First-principles data

Q: What does r²SCAN give for MnFe3Si8 (space group P4/mmm)?
A: The number of 3d electrons per manganese atom in filled states is 6.3, the centre of gravity of the occupied Mn 3d states with respect to the Fermi energy is -2.39 eV, the number of 3d electrons per iron atom in filled states is 7.2, the centre of gravity of the occupied Fe 3d states with respect to the Fermi energy is -2.66 eV, the number of 3p electrons per silicon atom in filled states is 2.8 and the centre of gravity of the occupied Si 3p states with respect to the Fermi energy is -5.25 eV.

Q: What does r²SCAN give for Hf3ZrO8 (space group P1, triclinic)?
A: The rate of change of band-gap energy with temperature at 300 K is -0.70 meV/K, the zero-point motion correction to the bandgap is -526 meV, the band-gap renormalisation ΔEg at T = 300 K is -634 meV, the change in band gap from 0 to 300 K is -108 meV and the average high-frequency dielectric constant ε∞ is 4.80.

Q: What does r2SCAN with HSE06 band edges give for lithium substituting for calcium in calcium metagermanate garnet (8c (0, 0, 0))?
A: The zero-phonon line (ZPL) for electron capture at q = 0 is 3.05 eV, the relaxation energy E_rel (electron capture, initial charge 0) is 1.22 eV, the average vibrational quantum for electron capture by a centre of charge 0 is 54 meV, the S (Huang–Rhys, lower bound) for e⁻ capture at q = 0 is 22.3, the classical electron capture barrier for charge state 0 is 0.69 eV and the peak emission energy Eem for electron capture at charge 0 (if radiative) is 1.83 eV.

Task: estimate the r2SCAN+rVV10 result for CsLi2TeI (space group I4mm, tetragonal).
Answer: electron effective mass 0.44 mₑ

Task: estimate the GGA-PBEsol result for Al2AsSb (space group R3m, rhombohedral).
Answer: bulk modulus K 61 GPa

Q: What does r²SCAN give for LaSi2 (lanthanum disilicide) (space group P6/mmm, hexagonal)?
A: The cell volume per atom is 21.7 Å^3/atom.

Task: estimate the r²SCAN result for LaNiRhZn (space group R3m, rhombohedral).
Answer: ΔEf -0.48 eV per atom

Task: estimate the r²SCAN result for Rb2H7P3O9 (space group P-1, triclinic).
Answer: elastic modulus c24 -1.5 GPa, elastic modulus c25 -3.6 GPa, elastic modulus c26 2.7 GPa, elastic modulus c34 0.0 GPa, elastic modulus c35 -3.9 GPa and elastic modulus c36 0.9 GPa

Task: estimate the PBE0 result for a complex of the aluminum vacancy and calcium substituting for aluminum in wurtzite aluminium nitride (remark: the host may rearrange around Ca_Al–v_Al(-1); Ca_Al–v_Al can rearrange into a lower defect).
Answer: double acceptor level (−1/−2) above Ev 2.89 eV

Q: What does r²SCAN give for Zr3Ni3Zn (space group Cmcm)?
A: The mean atoms-in-molecules (AIM) basin volume for Zr is 15.1 Å^3, the mean atoms-in-molecules (AIM) basin volume for Ni is 17.4 Å^3 and the mean atoms-in-molecules (AIM) basin volume for Zn is 15.3 Å^3.

Q: What does r2SCAN+U give for NiSnO3 (space group R3c) (at 600 K)?
A: The intragrain lattice thermal conductivity along a for a grain size of 100 nm is 5.3 W/m-K, the phonon thermal conductivity in the b direction inside one 100 nm grain is 5.3 W/m-K and the single-grain lattice thermal conductivity κl (c axis, 100 nm grain) is 5.7 W/m-K.

Task: estimate the r2SCAN shifted to the HSE06 gap result for Nd3UO6Cl3 (space group P63/m, hexagonal) (remark: 4f levels left out).
Answer: energy at which direct absorption first reaches 1 per micrometre 3.30 eV, theoretical excess of the optical onset over the energy gap 0.31 eV, energy at which direct absorption first reaches 10 per micrometre 4.30 eV, direct contribution to the absorption coefficient at 589 nm 0.00 per μm and ideal PCE at 0.5 μm absorber thickness (direct transitions only) 2.1 %

Q: What does r²SCAN give for Ba4BiPO (space group I4mm) (remark: signs depend on the cell's orientation)?
A: The nonlinear optical coefficient d33 is 38.8 pm/V and the nonlinear optical coefficient d31 is -14.5 pm/V.

Task: estimate the r2SCAN with spin–orbit coupling result for 1T-platinum disulphide (remark: The undoped crystal's own electrons and holes change the coefficient by 10 μV/K or more up to 10¹⁸ per cm³ at 600 K and up to 10¹⁹ at 900 K, and the second set's often at heavier doping and lower temperature too. Those values, of which some even have their sign reversed, hang on the gap, and on giving electrons and holes the same relaxation time. r2SCAN usually makes a gap too narrow. HSE06 gives these bands a gap of 1.29 eV).
Answer: a-axis electrical conductivity per relaxation time σ/τ of the undoped material at 600 K 0.0069 ×10¹⁸ per Ω m s, a-axis electrical conductivity per relaxation time σ/τ of the undoped material at 900 K 0.21 ×10¹⁸ per Ω m s, intrinsic σ/τ along c at 600 K 0.0064 ×10¹⁸ per Ω m s and intrinsic σ/τ along c at 900 K 0.18 ×10¹⁸ per Ω m s

Task: estimate the r²SCAN result for Ag2Cr2SnS6 (space group C2/m, monoclinic) (temperature: 300 K).
Answer: upper cut-off frequency enclosing 50% of the integrated spectral thermal conductivity κ(ω) for 100 nm grains 76 1/cm and upper cut-off frequency enclosing 90% of the integrated spectral thermal conductivity κ(ω) for 100 nm grains 169 1/cm

Task: estimate the r²SCAN result for the (001) surface plane of Li2SrMg10 (space group Fmmm, orthorhombic).
Answer: surface formation energy 0.67 J m-2